Simulation summary

Compound & Space group & Method & Remark & Result \\
\hline
La1 Se2 & No. 14 & r2SCAN with spin–orbit coupling & The undoped crystal's own electrons and holes change the coefficient by 10 μV/K or more up to 10¹⁸ per cm³ at 600 K and up to 10¹⁹ at 900 K, and the second set's often at heavier doping and lower temperature too. Those values hang on the gap, and on giving electrons and holes the same relaxation time. r2SCAN usually makes a gap too narrow. HSE06 gives these bands a gap of 0.66 eV & undoped conductivity over relaxation time (300 K) 0.00042 ×10¹⁸ per Ω m s; undoped conductivity over relaxation time (600 K) 0.10 ×10¹⁸ per Ω m s; undoped conductivity over relaxation time (900 K) 0.77 ×10¹⁸ per Ω m s \\
Cu2 Se2 Te1 Zr1 & No. 12 & HSE06 with spin–orbit coupling & - & undoped conductivity over relaxation time (third, 300 K) 8.6e-06 ×10¹⁸ per Ω m s; undoped conductivity over relaxation time (third, 600 K) 0.0052 ×10¹⁸ per Ω m s; undoped conductivity over relaxation time (third, 900 K) 0.051 ×10¹⁸ per Ω m s \\
ordered Hf$_{0.5}$Ti$_{0.5}$S$_2$ & No. 10 & r2SCAN with spin–orbit coupling & The undoped crystal's own electrons and holes change the coefficient by 10 μV/K or more up to 10¹⁹ per cm³ at 600 K and up to 10¹⁹ at 900 K, and the second set's often at heavier doping and lower temperature too. Those values hang on the gap, and on giving electrons and holes the same relaxation time. r2SCAN usually makes a gap too narrow. HSE06 gives these bands a gap of 1.08 eV & undoped conductivity over relaxation time (third, 300 K) 7.7e-05 ×10¹⁸ per Ω m s; undoped conductivity over relaxation time (third, 600 K) 0.052 ×10¹⁸ per Ω m s; undoped conductivity over relaxation time (third, 900 K) 0.64 ×10¹⁸ per Ω m s \\
BiIrS & P213 & r2SCAN with spin–orbit coupling & The undoped crystal's own electrons and holes change the coefficient by 10 μV/K or more up to 10¹⁹ per cm³ at 900 K, and the second set's often at heavier doping and lower temperature too. Those values hang on the gap, and on giving electrons and holes the same relaxation time. r2SCAN usually makes a gap too narrow. HSE06 gives these bands a gap of 1.20 eV & undoped conductivity over relaxation time (600 K) 0.0069 ×10¹⁸ per Ω m s; undoped conductivity over relaxation time (900 K) 0.16 ×10¹⁸ per Ω m s \\
Cd2 Hg1 S3 & No. 9 & r2SCAN with spin–orbit coupling & The undoped crystal's own electrons and holes change the coefficient by 10 μV/K or more up to 10¹⁸ per cm³ at 900 K, and the second set's often at heavier doping and lower temperature too. Those values hang on the gap, and on giving electrons and holes the same relaxation time. r2SCAN usually makes a gap too narrow. HSE06 gives these bands a gap of 1.51 eV & undoped conductivity over relaxation time (best conducting, 600 K) 0.00071 ×10¹⁸ per Ω m s; undoped conductivity over relaxation time (best conducting, 900 K) 0.026 ×10¹⁸ per Ω m s; undoped conductivity over relaxation time (second, 600 K) 0.00070 ×10¹⁸ per Ω m s; undoped conductivity over relaxation time (second, 900 K) 0.025 ×10¹⁸ per Ω m s; undoped conductivity over relaxation time (third, 600 K) 0.00069 ×10¹⁸ per Ω m s; undoped conductivity over relaxation time (third, 900 K) 0.025 ×10¹⁸ per Ω m s \\
Ba3 Ga2 O6 & No. 139 & r2SCAN with spin–orbit coupling & - & undoped conductivity over relaxation time (a, 900 K) 0.0023 ×10¹⁸ per Ω m s; undoped conductivity over relaxation time (c, 900 K) 0.00027 ×10¹⁸ per Ω m s \\
ordered PtSe$_{0.25}$S$_{0.75}$ & No. 115 & r2SCAN with spin–orbit coupling & The undoped crystal's own electrons and holes change the coefficient by 10 μV/K or more up to 10¹⁸ per cm³ at 600 K and up to 10¹⁹ at 900 K, and the second set's often at heavier doping and lower temperature too. Those values hang on the gap, and on giving electrons and holes the same relaxation time. r2SCAN usually makes a gap too narrow. HSE06 gives these bands a gap of 1.44 eV & undoped conductivity over relaxation time (a, 300 K) 8e-05 ×10¹⁸ per Ω m s; undoped conductivity over relaxation time (a, 600 K) 0.039 ×10¹⁸ per Ω m s; undoped conductivity over relaxation time (a, 900 K) 0.45 ×10¹⁸ per Ω m s; undoped conductivity over relaxation time (c, 300 K) 3.1e-05 ×10¹⁸ per Ω m s; undoped conductivity over relaxation time (c, 600 K) 0.020 ×10¹⁸ per Ω m s; undoped conductivity over relaxation time (c, 900 K) 0.27 ×10¹⁸ per Ω m s \\
LaInOSe2 & P4/nmm & HSE06 with spin–orbit coupling & - & undoped conductivity over relaxation time (a, 900 K) 0.00039 ×10¹⁸ per Ω m s; undoped conductivity over relaxation time (c, 900 K) 3.1e-05 ×10¹⁸ per Ω m s \\